Computed values

Crystal; Space group; Functional; Undoped Seebeck coefficient (b, 300 K) [μV/K]; Undoped Seebeck coefficient (b, 600 K) [μV/K]; Undoped Seebeck coefficient (b, 900 K) [μV/K]
WYC2; Pnma; HSE06 with spin–orbit coupling; 5; 9; 10